## orthorhombic NiSi (Pnma, orthorhombic)
MACE-MPA-0 (machine-learned potential) results
volume of the conventional unit cell (8 atoms): 96.61 Å³

## LaCdGa (P6₃/mmc, hexagonal)
HSE results
volume of the conventional unit cell: 154.8 Å³
number of formula units Z: 2

## AuAl (Pm3̄m, cubic)
revPBE+D3(BJ) results
volume of the conventional unit cell: 30.92 Å³
number of formula units Z: 1

## rock-salt TiN (Fm-3m)
GFN1-xTB (tight binding) results
volume of the conventional unit cell: 73.40 Å³
number of atoms in the cell: 8

## Ce₃Ru₂In₃ (C2/m, monoclinic)
r²SCAN results
volume of the conventional unit cell (16 atoms): 394.4 Å³

## MoNbN₂ (P3m1, trigonal)
MACE-MPA-0 (machine-learned potential) results
volume of the conventional unit cell (Z = 1): 50.16 Å³

## Rb2MnHgF6 (I4/mmm)
PBE+U results
volume of the conventional unit cell (20 atoms): 355.2 Å³
volume per atom: 17.76 Å³

## Hg2ZnSe3 (Cc)
r2SCAN+rVV10 results
volume of the conventional unit cell (24 atoms): 637.2 Å³
volume per atom: 26.55 Å³

## CuPt-ordered InGaSb₂ (R3m, rhombohedral)
LDA results
volume of the conventional unit cell (hexagonal axes): 364.4 Å³
number of formula units Z: 3

## ScSbSe (P4/nmm, tetragonal)
HSE results
volume of the conventional unit cell (Z = 2): 143.7 Å³

## Mg₃Ga (Pm3̄m, cubic)
GGA-PBEsol results
volume of the conventional unit cell (4 atoms): 80.25 Å³

## C₁₁H₁₄BrNO₂ (P1̄, triclinic)
r2SCAN+rVV10 results
volume of the conventional unit cell (58 atoms): 537.1 Å³
volume per atom: 9.260 Å³

## Pb₂RuO₅ (I4mm, tetragonal)
r2SCAN+rVV10 results
volume of the conventional unit cell: 279.5 Å³
number of formula units Z: 2
volume per atom: 17.47 Å³

## ordered InP₀.₈₇₅As₀.₁₂₅ (R3m, rhombohedral)
GFN1-xTB (tight binding) results
volume of the conventional unit cell (hexagonal axes, 48 atoms): 1286 Å³

## Al₁₆As₁₅PS₄₈ (Cm, monoclinic)
optB86b-vdW results
volume of the conventional unit cell: 3424 Å³
number of formula units Z: 2
volume per atom: 21.40 Å³

## KRbTeSe (P3m1, trigonal)
WC results
volume of the conventional unit cell: 158.4 Å³
number of formula units Z: 1